At the PBEsol level, Na4SnS4 [P-421c] shows a unit cell volume (18 atoms) of 421.2 Å³.
At the AM05 level, beta-Co shows a unit cell volume (4 atoms) of 41.20 Å³.
According to HSE06, Zn4SSe2Te [Amm2] has a unit cell volume (16 atoms) of 379.8 Å³.
At the r2SCAN level, TlVTeO6 [P-31c] shows a unit cell volume (Z = 2) of 278.3 Å³.
At the CHGNet 0.3.0 (machine-learned potential) level, CeB3C3 [R3m] (remark: doubtful: it relaxed to a cell whose proportions differ from the given one's by over 8%) shows a unit cell volume (hexagonal axes) of 198.7 Å³ and a number of formula units Z of 3.
At the BLYP+D3(BJ) level, ordered BBr1.5I1.5 [Pm] shows a unit cell volume (8 atoms) of 248.2 Å³.
At the r2SCAN level, PrRh2Pb [Pmma] shows a unit cell volume of 175.0 Å³, a number of atoms in the cell of 8 and a volume per atom of 21.87 Å³.
According to r2SCAN+rVV10, Pt4AlTe4Br3 [P-3m1] has a unit cell volume (Z = 2) of 735.1 Å³.
At the r2SCAN level, Ti3Co4Zn [C2/m] shows a unit cell volume of 202.9 Å³ and a number of formula units Z of 2.
At the r2SCAN+D4 level, shcherbinaite (V2O5) shows a unit cell volume (14 atoms) of 174.6 Å³.
According to rev-vdW-DF2, CsGdHgSe3 [Cmcm] has a unit cell volume (24 atoms) of 753.4 Å³.
At the Stillinger-Weber (force field) level, Hg6SeS2Te3 [P31m] shows a unit cell volume of 355.5 Å³ and a number of atoms in the cell of 12.